We ran B3LYP on CrP$_{2}$ (P6$_{3}$/mmc, No. 194) and found that its calculated smallest valence-to-conduction band gap at the same k-point is 1.301 eV.

We ran r2SCAN+U on BaSrNbWO$_{6}$ (F$\bar{4}$3m, No. 216) (remark: has imaginary modes; without LO-TO splitting) and found that its highest Γ-point phonon frequency is 752 cm^-1.